Calculated properties

compound; symmetry; functional; result
ScGaO3; R-3c; GGA-PBEsol; "conventional cell volume (hexagonal axes) 308.0 Å³; number of atoms in the cell 30"
Mg2ScCu; P4mm; r²SCAN; "conventional cell volume 78.33 Å³; number of formula units Z 1"
ScAgGa; No. 71; SevenNet-0 (machine-learned potential); conventional cell volume (12 atoms) 227.3 Å³
PbSnS₂; No. 123; PET-OMAD-S (machine-learned potential); "conventional cell volume 98.75 Å³; number of atoms in the cell 4"
NiAgCu₂; No. 119; MACE-MPA-0 (machine-learned potential); "conventional cell volume 105.7 Å³; number of formula units Z 2"
AgCo₂Al₃; No. 123; MS-PBEl; conventional cell volume (6 atoms) 77.70 Å³
K₂Sr₃La₂O₇; No. 71; GGA-PBEsol; "conventional cell volume 506.9 Å³; number of formula units Z 2; volume per atom 18.10 Å³"
TiNi₆Ga; No. 123; r²SCAN; "conventional cell volume 89.52 Å³; number of atoms in the cell 8"
MgPd₆Ag₅; No. 65; r²SCAN; conventional cell volume (Z = 2) 382.3 Å³
Zr₂Pd₃Ag; No. 99; r²SCAN; conventional cell volume (6 atoms) 105.4 Å³
La₄BiSbSe₂; No. 10; r²SCAN; conventional cell volume (Z = 1) 257.7 Å³
Rb2MgVCl6; Pmma; r²SCAN; "conventional cell volume (Z = 2) 525.2 Å³; volume per atom 26.26 Å³"
Sr₂MgZn; No. 123; HISS; "conventional cell volume 136.6 Å³; number of formula units Z 1"
MnPtCo₃Ni₃; No. 38; GGA-PBEsol; "conventional cell volume 181.4 Å³; number of atoms in the cell 16"
HBr (hydrogen bromide); No. 36; HSE; "conventional cell volume 238.1 Å³; number of formula units Z 4"
KCaCl₃ (potassium calcium trichloride); No. 221; LAK; "conventional cell volume 152.9 Å³; number of formula units Z 1; volume per atom 30.59 Å³"
MgZn₂O₃; No. 8; SevenNet-0 (machine-learned potential); "conventional cell volume (Z = 4) 296.3 Å³; volume per atom 12.35 Å³"
Zn2Ta2O7; C2/m; r2SCANh; conventional cell volume (Z = 2) 294.1 Å³
LaLuAl₂O₆; No. 155; GGA-PBEsol; "conventional cell volume (hexagonal axes) 311.6 Å³; number of atoms in the cell 30; volume per atom 10.39 Å³"
Be13C5N2; Amm2; r²SCAN; "conventional cell volume 281.6 Å³; number of atoms in the cell 40"
La₂PtZnN; No. 123; GGA-PBEsol; conventional cell volume (5 atoms) 100.1 Å³
TiVRhGa; No. 216; r²SCAN; "conventional cell volume 230.6 Å³; number of atoms in the cell 16"
K2LaYTe4; P2/m; r2SCAN+D3(BJ)-ATM; conventional cell volume (8 atoms) 294.4 Å³
Rb₂KTlI₄; No. 10; DFT-LDA; "conventional cell volume 335.1 Å³; number of formula units Z 1"